Simulation summary

We ran DFT (PBEsol) on tetragonal PbHf$_2$ (space group I4/mmm, no. 139) and found that its magnetic moment per atom is 0.00 μB/atom. When hexagonal WNa$_3$O$_4$Br (space group P6$_3$mc, no. 186) is calculated with DFT (r2SCAN), the magnetic moment per atom is 0.00 μB/atom. We ran r2SCAN+rVV10 on ZrW (space group Pm-3m) and found that its magnetic moment per atom is 0.00 μB/atom. When rhombohedral Ga$_2$ZnSc$_5$ (space group R$\bar{3}$m, no. 166) is calculated with DFT (r2SCAN), the magnetic moment per atom is 0.32 μB/atom.